First-principles data

Within r2SCANh, of the electrons alone, at long wavelengths, Bi₂Ti₃O₉ (space group C2/c, no. 15) is found to have a Δn of 0.119 and a RI of 2.469.